First-principles data

PET-OMat-S (machine-learned potential) run on Y3IrNi2Al3 (P31m), neutral Al vacancy, 27-atom cell, from the pure elements finished: formation energy = 1.8 eV
r2SCAN run on W₂Fe₅SiB₂ (P4/mbm), neutral silicon monovacancy, under silicon-rich conditions finished: formation energy = 2.7 eV
rVV10 run on TaMoSe₃Te (Pmm2), neutral antisite molybdenum on the tantalum sublattice (next to 6 Se), 24-atom simulation cell, with respect to the elemental phases (remark: doubtful: the cell's symmetry or starting geometry may have kept it from a lower structure) finished: formation energy = 0.5 eV
r2SCAN run on CaPdF₄ (I4/mcm), neutral fluorine monovacancy, under fluorine-rich conditions finished: formation energy = 4.1 eV
HSE06 run on Ni₅GaSe₂, neutral selenium monovacancy in a sheet, 32-atom simulation cell, with respect to the elemental phases (remark: doubtful: it includes the strain energy of another functional's geometry) finished: formation energy = 2.8 eV
WC run on Mg₂Zn₃S₄Se (Cm), neutral magnesium monovacancy (next to 3 S and 1 Se), 30-atom simulation cell, with respect to the elemental phases (remark: doubtful: it includes the strain energy of another functional's geometry) finished: formation energy = 5.5 eV
HSE06 run on WMoS2Te2, neutral S vacancy (next to 2 Mo and 1 W) in a sheet, 36-atom cell, from the pure elements finished: formation energy = 3.5 eV
PBEsol run on ScBiSb₂Se₆, neutral antimony monovacancy (3-fold site) in a sheet, 20-atom simulation cell, with respect to the elemental phases finished: formation energy = 2.6 eV
r2SCAN+rVV10 run on InAl₅Sb₆ (P3m1), neutral interstitial aluminum, 48-atom simulation cell, with respect to the elemental phases finished: formation energy = 2.7 eV
r2SCAN+rVV10 run on AgCd2GaTe4 (I-42m), neutral Cd vacancy, Cd-rich finished: formation energy = 2.1 eV
r2SCAN+U run on Ca₂MnSbO₆ (P2₁/m), neutral oxygen monovacancy, lattice site 2e, (x, y, z) = (0.92, 0.25, 0.97), at the O-rich chemical potential finished: formation energy = 3.1 eV
r2SCAN run on BaPd2As2 (P4/mmm), neutral Pd vacancy, Pd-rich finished: formation energy = 0.9 eV
r2SCAN run on A-type La₂O₃, neutral lanthanum monovacancy, under lanthanum-rich conditions finished: formation energy = 12.3 eV
r2SCAN run on Zn₄SSe₂Te (Amm2), neutral zinc monovacancy (next to 2 Se and 2 Te), 32-atom simulation cell, with respect to the elemental phases finished: formation energy = 2.6 eV
r2SCAN+U run on Mg3VO4 (Cmmm), neutral V vacancy, V-rich finished: formation energy = 1.2 eV
r2SCAN run on Ca₃In₂O₆ (Pmc2₁), neutral oxygen monovacancy, under oxygen-rich conditions finished: formation energy = 4.5 eV